Crystal	Space group	Case	Theory	Result
LiSrSbS3	P21/c	-	r2SCAN	mean Bader charge (Li) 0.90 e; mean Bader charge (Sr) 1.56 e; mean Bader charge (Sb) 1.16 e; mean Bader charge (S) -1.21 e
HfRh2Pt intermetallic	P4/mmm	-	r2SCAN	colour CIELAB (L*) 72; colour CIELAB (a*) 7; colour CIELAB (b*) -13; colour CIELAB (C*) 15
Ti3Cu4 intermetallic	I4/mmm	-	r2SCAN	computed band gap 0.00 eV
As (arsenic)	Cmce	valence-band holes	HSE06 + SOC	highest power factor over relaxation time (with a coefficient of at least 100 microvolt per K, 300 K) 2.8 ×10¹⁰ W/(m K² s); highest power factor over relaxation time (with a coefficient of at least 100 microvolt per K, 600 K) 12 ×10¹⁰ W/(m K² s)